When Mo5Ti3 (Fmmm) is calculated with PET-MAD-S 1.6 (machine-learned potential), the conventional cell volume (32 atoms) is 507.0 Å³.

When Na4Br3F (Pm-3m) is calculated with PET-MAD-S 1.6 (machine-learned potential), the unit cell volume (8 atoms) is 189.1 Å³ and the volume per atom is 23.64 Å³.

We ran r2SCAN on Zn2HgBe2Se5 (R3m) and found that its unit-cell volume (hexagonal axes, Z = 3) is 651.8 Å³.

We ran EAM (force field) on Pt3Mo (P63/mmc) and found that its volume of the unit cell (8 atoms) is 124.4 Å³.

We ran vdW-DF2 on WReS3Se (P3m1) and found that its volume of the conventional unit cell is 125.9 Å³ and its number of formula units Z is 1.

We ran HISS on c-Zr3N4 (I-43d) and found that its unit cell volume (28 atoms) is 304.8 Å³.

When GaIrLa (Pnma) is calculated with r2SCAN, the volume of the conventional unit cell is 250.1 Å³, the number of formula units Z is 4 and the volume per atom is 20.84 Å³.

We ran r2SCAN on Co2Fe7Hf3 (R-3m) and found that its conventional cell volume (hexagonal axes) is 496.8 Å³ and its number of atoms in the cell is 36.

We ran PET-OMAD-S (machine-learned potential) on Bi2Cu3 (P-3m1) and found that its cell volume is 100.4 Å³ and its number of atoms in the cell is 5.

We ran PBEsol on Co6PdMn (P-6m2) and found that its volume of the unit cell is 89.95 Å³, its number of atoms in the cell is 8 and its volume per atom is 11.24 Å³.

We ran r2SCAN+rVV10 on Zn3SbBr3 (Pm) and found that its volume of the conventional unit cell (7 atoms) is 208.0 Å³.

We ran SG4 on Al2Ni4ZrHf (P-6m2) and found that its conventional cell volume is 113.3 Å³ and its number of formula units Z is 1.

When RuLaSi3 (I4mm) is calculated with PET-OMat-S (machine-learned potential), the conventional cell volume (Z = 2) is 182.8 Å³.

We ran rVV10 on CH6F6N3Sb (R-3m) and found that its cell volume V (hexagonal axes) is 1032 Å³, its number of formula units Z is 6 and its volume per atom is 10.12 Å³.

When NaNCO (R3m) is calculated with PET-OMat-S (machine-learned potential), the volume of the unit cell (hexagonal axes, Z = 3) is 177.9 Å³.

We ran HISS+SOC on GaAgGe5 (P4/mmm) and found that its unit cell volume (Z = 1) is 135.5 Å³ and its volume per atom is 19.35 Å³.

When Al3CoSc3Ge2 (P-62m) is calculated with HSE06, the cell volume V (Z = 1) is 150.7 Å³.

When Zr2MnNi9 (P4/mmm) is calculated with r2SCAN, the cell volume V (12 atoms) is 147.7 Å³.

When Zr2TiV2N5 (R3m) is calculated with PBEsol, the unit cell volume (hexagonal axes, Z = 3) is 298.6 Å³.

When Co2AgS4 (Fd-3m) is calculated with PET-OMAD-S (machine-learned potential), the volume of the unit cell (Z = 8) is 884.1 Å³.

When InGa5N6 (P3m1) is calculated with PBEsol, the volume of the conventional unit cell is 144.3 Å³ and the number of atoms in the cell is 12.

When Ga16AsN15 (P3m1) is calculated with r2SCANh, the unit cell volume is 379.2 Å³ and the number of formula units Z is 1.

When Na2S2O6 (P21/c) is calculated with PBE, the conventional cell volume is 275.2 Å³ and the number of formula units Z is 2.

When ordered CoPtSi0.5Ge0.5 (Pm) is calculated with PET-OMat-S (machine-learned potential), the conventional cell volume (12 atoms) is 159.0 Å³ and the volume per atom is 13.25 Å³.